Simulation summary

Compound, Space group, Case, Theory, Remark, Result
Zr-Co-Ir compound Zr4Co3Ir, Pmmm, -, r²SCAN, -, Zr 4d orbital occupancy per atom 3.1; DOS-weighted average of E − EF over occupied Zr 4d states -2.57 eV; Co 3d orbital occupancy per atom 7.7; DOS-weighted average of E − EF over occupied Co 3d states -2.48 eV; Ir 5d orbital occupancy per atom 7.9; DOS-weighted average of E − EF over occupied Ir 5d states -3.58 eV
Bi2Sr2O2Se3(2 0 -1) surface, C2/m, "terminated by Se over Bi, from the bulk band edges", r²SCAN, -, surface ionisation energy 4.93 eV
Sc-Pt-Zn compound Sc4PtZn3, P4/mmm, -, r²SCAN, -, spectral extent of optical hyperbolicity 0.00 eV; absorptive part ε2 of the interband dielectric function averaged from 800 to 2500 nm 16
M-type TaYO4, -, cobalt replacing tantalum, HSE06, -, ε(-/2-) − Ev 1.81 eV; Ec − ε(-/2-) 3.91 eV; ε(2-/3-) − Ev 3.20 eV; Ec − ε(2-/3-) 2.51 eV
CuP2O6, C2/c, -, r2SCAN+U, -, mean Cu spin magnetic moment including the spin polarization it induces 1 Bohr magnetons
Th-Rh compound Th5Rh2, C2/c, -, "r2SCAN, from the optical spectrum", -, ħω_p (Drude) 2.74 eV
FeSr2O3F, I4mm, -, DD-RSH-CAM, -, calculated maximum gap around the Fermi energy 5.651 eV; calculated highest occupied to lowest unoccupied eigenvalue gap 5.651 eV; largest atomic spin magnetic moment 4.288 Bohr magnetons
Ni-Au-Ga compound NiAu2Ga2, P21/m, -, r²SCAN, -, Vzz(Ni) 2.14 ×10²¹ V/m²; ηQ(Ni) 0.00; Ni quadrupolar coupling magnitude 8.39 MHz; highest ν_NQR(Ni) 4.19 MHz
Sr-Mg-Pd compound SrMg4Pd2, P42/mnm, -, r²SCAN, -, minimum magnesium–palladium bond distance d_min 2.74 Å; minimum strontium–palladium bond distance d_min 3.20 Å
Ir-Ag-Ga compound Ir2AgGa2, P4/mbm, -, r²SCAN, -, Ga 4p orbital occupancy per atom 2.2; DOS-weighted average of E − EF over occupied Ga 4p states -4.10 eV
cesium yttrium cadmium selenide CsYCdSe3, Cmcm, p-type conduction, r2SCAN + spin-orbit coupling, -, largest ratio of power factor to scattering time at room temperature 6.2 ×10¹⁰ W/(m K² s); largest ratio of power factor to scattering time at 600 K 14 ×10¹⁰ W/(m K² s); largest ratio of power factor to scattering time at 900 K 21 ×10¹⁰ W/(m K² s)
Ba2Cu2GaF12, P-1, -, r²SCAN, -, "single-axis rms displacement u_rms (Ba, 0 K) 0.040 Å; single-axis rms displacement u_rms (Cu, 0 K) 0.040 Å; single-axis rms displacement u_rms (Ga, 0 K) 0.038 Å; single-axis rms displacement u_rms (F, 0 K) 0.064 Å"
silver beryllium tin sulfide Ag2BeSnS4, I-4, -, r²SCAN, -, formation energy -0.55 eV per atom
HfO2-Ta2O5 glass (molar ratio 67.5:32.5), -, -, r2SCAN+rVV10, a learned potential made the glass, material density 8.657 g/cm3; Young's modulus 120.718 GPa; mean cationic coordination number ⟨CN⟩ 6.245; avg. bond length 2.054 Å; formation energy -3.364 eV per atom
Ta-Fe compound Ta5Fe, P4/mmm, -, r²SCAN, -, minimum tantalum–iron bond distance d_min 2.71 Å; shortest Ta–Ta distance 2.83 Å
ordered ZrIn0.5Al0.25Ga0.25, Cmmm, 1:1 superlattice, PBEsol, "doubtful: differences from other cells or methods may come from unequal k-meshes, smearings or other settings", reflectance at 589 nm 47.96 %; RI at 589 nm 3.139; 589 nm extinction coefficient 2.645; RI at 193 nm 1.373; 193 nm extinction coefficient 2.791